| crystal | space group | system | theory | remark | result |
|---|---|---|---|---|---|
| Zr6CrAl2 | P-62m | - | DFT-r2SCAN | - | mean atomic volume 21.0 Å3/atom |
| Ba₂TeBr₂ | P3̄m1, no. 164 | - | DFT-HSE06 | - | computed smallest direct band-gap energy Eg,dir 3.87 eV; computed band gap with SOC 3.43 eV; computed SOC-corrected minimum direct gap 3.69 eV |
| ordered Mg₁.₅Zn₁.₅La | R3m, no. 160 | neutral antisite La on the Mg sublattice (next to 4 La, 4 Mg and 6 Zn), relative to the pure elements, supercell of 32 atoms | PET-OMat-S (machine-learned potential) | - | ΔEf 1.18 eV |
| V3O5F3 | Cc | - | r2SCAN+U | - | total magnetic moment per atom 0.18 μB per atom |
| FeInF₆ | R3̄, no. 148 | 300 K | r2SCAN+U | - | κL ∥ a (within one 100 nm grain) 3.6 W/(m K); intragranular κ_lat along the b axis (grain size 100 nm) 3.6 W/(m K); intragrain lattice thermal conductivity along c for a grain size of 100 nm 4.8 W/(m K) |
| Cs2NaLiSe2 | Ibam | - | r2SCAN+rVV10 | - | energy above the hull (EAH) 9 meV atom⁻¹; cohesive energy 2.98 eV per atom; density 4.11 g/cm3 |
| CuAu-ordered GaAs₀.₅P₀.₅ | - | As–Ga antisite pair, charge: 0 | DFT-r2SCAN | - | site-exchange energy for two neighboring atoms 2.90 eV |
| WRh5Zn4 | P4/mmm | - | DFT-r2SCAN | - | hyperbolic spectral bandwidth Δ(ħω) 0.00 eV; avg. Im ε_inter for λ from 800 to 2500 nm 31 |
| CaLaCu₄ | Imm2, no. 44 | - | PET-OMat-S (machine-learned potential) | - | mean atomic volume 19.4 Å3/atom |
| LaPd4In6 | P-6m2 | - | DFT-r2SCAN | - | ε2 at 3 eV excluding the intraband (Drude) term 10; ε2 at 5 eV excluding the intraband (Drude) term 5.6 |
| Li₂CuAs | P6₃/mmc, no. 194 | - | DFT-r2SCAN | - | compression modulus 57 GPa |
| RbKHg2As2 | P-3m1 | at 300 K | r2SCAN+rVV10 | metallic, and in good metals electrons carry most of the heat; the lattice part leaves out scattering by electrons, so may be too high | lattice component of thermal conductivity (κl) 1.3 W/(m K); lattice contribution to thermal conductivity in the isotopically pure limit 1.3 W/(m K); phonon thermal conductivity κph in grains of size 100 nm 0.99 W/(m K); phonon thermal diffusivity 0.99 mm²/s; isochoric volumetric heat capacity 1.34 MJ/(m³ K); heat-capacity-weighted anharmonic phonon linewidth as a percentage of frequency 3.3 |